Nd3AgSnS7 (P6_3) (without spin polarization) was studied in r2SCAN, where its density equals 5.30 g/cm³.
Ru2ZrIn (Fm-3m) was studied in r2SCAN, where its density equals 10.10 g/cm³, its cohesive energy equals 5.62 eV/atom and its states at Fermi level equals 0.98 per eV per atom.
Within r2SCAN, BaHfV2O8 (C2/m) is found to have a density of 4.62 g/cm³, an energy above competing phases of -11 meV/atom and a cohesive energy of 6.47 eV/atom.
HfPd3 (P6_3/mmc) was studied in r2SCAN, where its density equals 13.11 g/cm³, its energy above competing phases equals 32 meV/atom, its cohesive energy equals 5.54 eV/atom and its states at Fermi level equals 0.32 per eV per atom.
Tl2HfBr6 (P4/mnc) was studied in rev-vdW-DF2, where its density equals 6.18 g/cm³ and its energy above competing phases equals -60 meV/atom.
AcGaO3 (Pm-3m) was studied in r2SCAN, where its density equals 9.33 g/cm³, its energy above competing phases equals -43 meV/atom and its cohesive energy equals 5.94 eV/atom.
TlMnRhSe3 (R3m) was studied in r2SCAN, where its density equals 7.04 g/cm³, its energy above competing phases equals 30 meV/atom and its cohesive energy equals 3.68 eV/atom.
Within r2SCAN, PtCuBe4 (F-43m) is found to have a density of 8.68 g/cm³, an energy above competing phases of 14 meV/atom, a cohesive energy of 4.55 eV/atom and a states at Fermi level of 0.22 per eV per atom.
Within r2SCAN, hexagonal caesium nickel fluoride (P6_3/mmc) is found to have a density of 4.72 g/cm³, an energy above competing phases of 5 meV/atom and a cohesive energy of 4.18 eV/atom.
Within r2SCAN, MnCoGa (P3m1) is found to have a density of 8.24 g/cm³, a cohesive energy of 3.79 eV/atom and a states at Fermi level of 0.48 per eV per atom.
Within r2SCAN, MgRhTe (F-43m) is found to have a density of 7.05 g/cm³, an energy above competing phases of 101 meV/atom, a cohesive energy of 3.74 eV/atom and a states at Fermi level of 0.49 per eV per atom.
Within PBEsol, Sc4AsP3 (Pm-3m) is found to have a density of 3.900 g/cm³, a mean distance to the nearest neighbour of 2.645 Å, a lattice constant a of 5.290 Å, a mean distance from As to its 6 nearest neighbours of 2.645 Å and a mean distance from P to its 6 nearest neighbours of 2.645 Å.
Er2MgTe4 (Fd-3m) was studied in PBE, where its density equals 5.90 g/cm³ and its energy above competing phases equals 14 meV/atom.
Within r2SCAN+rVV10, NaLiBe2As2 (P4/nmm) is found to have a density of 3.49 g/cm³, an energy above competing phases of 15 meV/atom and a cohesive energy of 3.31 eV/atom.
Measurements on RbAu (CsCl type, Pm-3m) find a density of 6.78 g/cm³. Within r2SCAN+rVV10, rubidium auride (Cmcm) is found to have a density of 6.78 g/cm³, an energy above competing phases of -4 meV/atom and a cohesive energy of 2.58 eV/atom.
Ti2Nb3Ge3 (P6_3/mcm) (without spin polarization) was studied in r2SCAN, where its density equals 7.55 g/cm³, its cohesive energy equals 5.63 eV/atom and its states at Fermi level equals 1.214 per eV per atom.